First-principles data

Formula  Space group  System  Method  Remark  Result
Y5MgAl4  P4/mmm  -  r²SCAN  -  shear modulus 37.5 GPa; Young's modulus 93.4 GPa; Poisson ratio 0.24; density 3.96 g/cm³; hydrostatic bulk modulus 60.9 GPa; universal anisotropy index 3.0
ordered Zr0.5Ti0.5Te2  P2/m  -  r²SCAN-L  -  density of states within about 0.4 eV of the Fermi level 0.433 states/eV per atom
ZnSe2O5  Pbcn  carbon-for-oxygen substitution, equilibrated with the material's decomposition phases, lattice site 4c (0, 0.43, 0.25)  r²SCAN with HSE06 band edges  further charges may be stable  formation energy with Fermi level at valence band top (charge +2) 2.60 eV; formation energy with Fermi level at valence band top (charge +1) 4.02 eV; formation energy with Fermi level at valence band top (charge 0) 6.32 eV; formation energy with Fermi level at valence band top (charge -1) 8.87 eV
LaIr2GeP  P4/nmm  -  r²SCAN  -  wavelength (dip in reflectance) 480 nm; reflectance (dip in reflectance) 39 %